Calculated properties

Sc₈O₇N (Pmmm)
functional: DFT (r2SCAN)
unit cell volume: 176.3 Å³
number of atoms in the cell: 16

V₅Ru₃ (Cmmm)
functional: hybrid DFT (HSE06)
unit-cell volume: 208.0 Å³
number of atoms in the cell: 16

Sr2GeTe2F2 (P-4m2)
functional: DFT (r2SCAN)
unit cell volume: 183.3 Å³
number of atoms in the cell: 7

C₃₂H₁₆O₆ (P2₁/c)
functional: PET-OMAD-S+D3(BJ) (machine-learned potential)
volume of the unit cell (Z = 2): 1069 Å³

manganese(II) telluride (P4₂/mnm)
functional: DFT (r2SCAN)
remark: not the ground state
conventional cell volume (8 atoms): 271.6 Å³

Ni₃Fe (C2/m)
functional: PET-OMat-S (machine-learned potential)
cell volume V (Z = 2): 84.06 Å³
volume per atom: 10.51 Å³

Ta2AsP (Imm2)
functional: DFT (PBE)
cell volume: 134.2 Å³
number of formula units Z: 2
volume per atom: 16.77 Å³

CuGaTe2 (Pna21)
functional: r²SCAN+rVV10
cell volume (16 atoms): 430.4 Å³

InGa₃P₂Sb₂ (P3m1)
functional: HISS
volume of the conventional unit cell: 203.0 Å³
number of formula units Z: 1

ordered In₀.₅Ga₀.₅YN₂ (P4̄2m)
functional: PET-OMAD-S+D3(BJ) (machine-learned potential)
volume of the conventional unit cell (8 atoms): 121.6 Å³

ordered W₀.₅Mo₀.₅SSe (Pm)
functional: PET-OMat-S+D3(BJ) (machine-learned potential)
conventional cell volume: 224.6 Å³
number of atoms in the cell: 12

HfBi (P4/nmm)
functional: DFT (r2SCAN)
volume of the conventional unit cell: 113.4 Å³
number of formula units Z: 2
volume per atom: 28.34 Å³

InGa₅P₆ (P3m1)
functional: DFT (PBEsol)
volume of the conventional unit cell: 250.9 Å³
number of formula units Z: 1
volume per atom: 20.91 Å³

Sc₄GeTe₃ (Cmmm)
functional: DFT (r2SCAN)
volume of the conventional unit cell: 391.8 Å³
number of formula units Z: 2
volume per atom: 24.49 Å³

Cd3SiO5 (P4/nmm)
functional: DFT (r2SCAN)
volume of the unit cell (Z = 2): 232.9 Å³

α-neodymium sesquisulfide
functional: DFT (r2SCAN)
unit cell volume (20 atoms): 478.0 Å³

HfTi₃O₈ (P1̄)
functional: DFT (r2SCAN)
volume of the unit cell: 245.3 Å³
number of formula units Z: 2

PbSnTe₃ (R3m)
functional: DFT (LDA)
unit-cell volume (hexagonal axes): 463.7 Å³
number of formula units Z: 3

Sc2Cu4SiGeC2 (Amm2)
functional: PET-OMat-S (machine-learned potential)
cell volume: 270.8 Å³
number of formula units Z: 2

LaPdIn₂Si (Imm2)
functional: hybrid DFT (HSE06)
unit cell volume (10 atoms): 221.0 Å³
volume per atom: 22.10 Å³

PdPt₇Te₁₂ (Pm)
functional: DFT (PBEsol)
volume of the conventional unit cell: 467.1 Å³
number of atoms in the cell: 20

PdB₅P₇O₂₆ (P2)
functional: DFT (r2SCAN)
unit cell volume (Z = 1): 442.3 Å³
volume per atom: 11.34 Å³

GaAl₂CrO₆ (R3)
functional: r²SCAN+U
cell volume (hexagonal axes, Z = 3): 272.7 Å³

CoNiGeSi (Pmc2₁)
functional: DFT (r2SCAN)
unit-cell volume: 98.96 Å³
number of formula units Z: 2

Cs2Mg2KTlTe4 (Cm)
functional: MACE-MPA-0 (machine-learned potential)
cell volume V: 871.4 Å³
number of atoms in the cell: 20

Cu₂ZnB₂S₅ (C222₁)
functional: DFT (PBE)
cell volume: 614.4 Å³
number of atoms in the cell: 40

palladium diarsenide (C2/c)
functional: DFT (LDA)
unit-cell volume: 226.9 Å³
number of atoms in the cell: 12
volume per atom: 18.91 Å³

Tl₃Np₃PuSe₈ (R3̄m)
functional: r²SCAN+rVV10
unit-cell volume (hexagonal axes, 45 atoms): 1408 Å³

ZrPtGe (Pnma)
functional: DFT (PBE)
unit cell volume: 208.7 Å³
number of formula units Z: 4
volume per atom: 17.39 Å³

NbRu₂Ge (Fm3̄m)
functional: rev-vdW-DF2
volume of the unit cell (Z = 4): 239.7 Å³
volume per atom: 14.98 Å³

Co₂TiSnO₆ (R3)
functional: rigid-ion Morse (force field)
cell volume (hexagonal axes): 331.1 Å³
number of atoms in the cell: 30

Sb (Imma)
functional: rev-vdW-DF2
conventional cell volume: 124.1 Å³
number of atoms in the cell: 4
volume per atom: 31.02 Å³